At the r2SCAN meta-GGA level, Rb3K2OsO6 (C2/m) shows an effective valence band density of states (300 K) of 7.6e+20 cm^-3, a spacing between the uppermost valence band and the next one of like spin of 1.68 eV and an absolute energy difference between the majority- and minority-spin VBMs of 1.45 eV.

According to r2SCAN+rVV10, Rb2YPuS4 (P2/m) has an effective valence band density of states (300 K) of 3.2e+19 cm^-3, a spacing between the uppermost valence band and the next one of like spin of 0.14 eV and an absolute energy difference between the majority- and minority-spin VBMs of 1.66 eV.

At the r2SCAN+rVV10 level, C11H12Cl4CuN2 (C2/c, no. 15) shows an effective valence band density of states (300 K) of 4.5e+20 cm^-3, a spacing between the uppermost valence band and the next one of like spin of 0.00 eV and an absolute energy difference between the majority- and minority-spin VBMs of 0.08 eV.

At the r2SCAN meta-GGA level, PuTiO3Cl (C2/m) shows an effective valence band density of states (300 K) of 1.2e+21 cm^-3 and a spacing between the uppermost valence band and the next one of like spin of 0.00 eV.

According to r2SCAN+U, Co3OF5 (P-1, no. 2) has an effective valence band density of states (300 K) of 6.6e+20 cm^-3, a spacing between the uppermost valence band and the next one of like spin of 0.08 eV and an absolute energy difference between the majority- and minority-spin VBMs of 0.11 eV.

According to r2SCAN+rVV10, PuK2Br6 (C2/m, no. 12) has an effective valence band density of states (300 K) of 1.8e+20 cm^-3, a spacing between the uppermost valence band and the next one of like spin of 0.13 eV and an absolute energy difference between the majority- and minority-spin VBMs of 0.39 eV.

According to r2SCAN meta-GGA, PuScBaO6 (P-31c, no. 163) has an effective valence band density of states (300 K) of 7.6e+19 cm^-3, a spacing between the uppermost valence band and the next one of like spin of 0.09 eV and an absolute energy difference between the majority- and minority-spin VBMs of 0.14 eV.

According to r2SCAN+U+rVV10, C2H9Cl2NNiO4 (P21, no. 4) has an effective valence band density of states (300 K) of 2.9e+20 cm^-3, a spacing between the uppermost valence band and the next one of like spin of 0.00 eV and an absolute energy difference between the majority- and minority-spin VBMs of 0.37 eV.

According to r2SCAN meta-GGA, Pu3CdRb4O12 (Im-3m, no. 229) has an effective valence band density of states (300 K) of 3.3e+19 cm^-3, a spacing between the uppermost valence band and the next one of like spin of 0.26 eV and an absolute energy difference between the majority- and minority-spin VBMs of 1.12 eV.

According to r2SCAN+U, UHgTl2Br8 (P2/m, no. 10) has an effective valence band density of states (300 K) of 4.4e+19 cm^-3, a spacing between the uppermost valence band and the next one of like spin of 0.11 eV and an absolute energy difference between the majority- and minority-spin VBMs of 0.32 eV.

According to r2SCAN+U+rVV10, MnMgI4 (R-3m, no. 166) has an effective valence band density of states (300 K) of 1.3e+20 cm^-3, a spacing between the uppermost valence band and the next one of like spin of 0.00 eV and an absolute energy difference between the majority- and minority-spin VBMs of 0.43 eV.

According to r2SCAN+rVV10, C6H10CuN8O6 (P-1, no. 2) has an effective valence band density of states (300 K) of 8.9e+20 cm^-3, a spacing between the uppermost valence band and the next one of like spin of 1.40 eV and an absolute energy difference between the majority- and minority-spin VBMs of 1.25 eV.

According to r2SCAN+rVV10, Np2LiCs2S6 (C2/m, no. 12) has an effective valence band density of states (300 K) of 9.9e+19 cm^-3, a spacing between the uppermost valence band and the next one of like spin of 0.01 eV and an absolute energy difference between the majority- and minority-spin VBMs of 1.02 eV.

At the r2SCAN meta-GGA level, Eu(SO4)(OH) (P21/c) shows an effective valence band density of states (300 K) of 9e+20 cm^-3, a spacing between the uppermost valence band and the next one of like spin of 0.00 eV and an absolute energy difference between the majority- and minority-spin VBMs of 0.14 eV.

At the r2SCAN meta-GGA level, GdNaFr2F6 (Fm-3m, no. 225) shows an effective valence band density of states (300 K) of 2.2e+21 cm^-3, a spacing between the uppermost valence band and the next one of like spin of 0.00 eV and an absolute energy difference between the majority- and minority-spin VBMs of 0.64 eV.

At the r2SCAN+rVV10 level, Cs3Y3NpSe8 (R-3m) shows an effective valence band density of states (300 K) of 3.3e+19 cm^-3, a spacing between the uppermost valence band and the next one of like spin of 0.05 eV and an absolute energy difference between the majority- and minority-spin VBMs of 0.19 eV.

According to r2SCAN+U, BaMnRuO6 (P312) has an effective valence band density of states (300 K) of 3.5e+19 cm^-3, a spacing between the uppermost valence band and the next one of like spin of 0.51 eV and an absolute energy difference between the majority- and minority-spin VBMs of 0.65 eV.

At the r2SCAN+U level, TlBi2NiO6 (R3) shows an effective valence band density of states (300 K) of 7.3e+20 cm^-3, a spacing between the uppermost valence band and the next one of like spin of 0.18 eV and an absolute energy difference between the majority- and minority-spin VBMs of 0.14 eV.

According to r2SCAN+U, langasite-type TaFe3Sr3Si2O14 has an effective valence band density of states (300 K) of 1.2e+20 cm^-3, a spacing between the uppermost valence band and the next one of like spin of 0.06 eV and an absolute energy difference between the majority- and minority-spin VBMs of 0.27 eV.

At the r2SCAN meta-GGA level, PuLaO2Te (I4mm, no. 107) shows an effective valence band density of states (300 K) of 8.7e+20 cm^-3, a spacing between the uppermost valence band and the next one of like spin of 0.29 eV and an absolute energy difference between the majority- and minority-spin VBMs of 1.08 eV.

According to r2SCAN+rVV10, Np2InRb3S6 (C2/m, no. 12) has an effective valence band density of states (300 K) of 7.3e+19 cm^-3, a spacing between the uppermost valence band and the next one of like spin of 0.00 eV and an absolute energy difference between the majority- and minority-spin VBMs of 2.13 eV.

At the r2SCAN+rVV10 level, Tl3LaNp2Se6 (C2/m) shows an effective valence band density of states (300 K) of 4.5e+19 cm^-3, a spacing between the uppermost valence band and the next one of like spin of 0.01 eV and an absolute energy difference between the majority- and minority-spin VBMs of 0.71 eV.

At the r2SCAN+rVV10 level, NpIn2LiCl6 (C2/m, no. 12) shows an effective valence band density of states (300 K) of 1e+21 cm^-3, a spacing between the uppermost valence band and the next one of like spin of 0.10 eV and an absolute energy difference between the majority- and minority-spin VBMs of 1.54 eV.

According to r2SCAN+U, K2LiVF6 (Fm-3m) has an effective valence band density of states (300 K) of 1e+21 cm^-3 and a spacing between the uppermost valence band and the next one of like spin of 0.00 eV.